DFT results

LDA run on Sr2SnPbH12 (R-3) finished: elastic stiffness c33 = 138.7 GPa, elastic stiffness c44 = 10.06 GPa, highest Γ-point phonon frequency of the simulation cell = 1539 cm⁻¹, isotropic Poisson ratio (VRH) = 0.236, longitudinal sound speed in the polycrystalline material = 3.500 km s⁻¹, transverse acoustic velocity v_T in polycrystalline form = 2.058 km s⁻¹